{"compound": "GaAuPd₂", "space_group": "P4/mmm", "method": "r2SCAN", "400–700 nm absorption cross section per volume of a sphere in water in the small-particle limit [μm²/μm³]": 26, "700–1350 nm absorption cross section per volume of a sphere in water in the small-particle limit [μm²/μm³]": 4.4}
{"compound": "La6NiRhIr2", "space_group": "R3", "method": "r2SCAN", "400–700 nm absorption cross section per volume of a sphere in water in the small-particle limit [μm²/μm³]": 14, "700–1350 nm absorption cross section per volume of a sphere in water in the small-particle limit [μm²/μm³]": 6.2}
{"compound": "BaRuAs", "space_group": "P4/nmm", "method": "r2SCAN+rVV10", "400–700 nm absorption cross section per volume of a sphere in water in the small-particle limit [μm²/μm³]": 19, "700–1350 nm absorption cross section per volume of a sphere in water in the small-particle limit [μm²/μm³]": 7.5}
{"compound": "Mg2Au5Al", "space_group": "Pbam", "method": "r2SCAN", "400–700 nm absorption cross section per volume of a sphere in water in the small-particle limit [μm²/μm³]": 15, "700–1350 nm absorption cross section per volume of a sphere in water in the small-particle limit [μm²/μm³]": 2.3}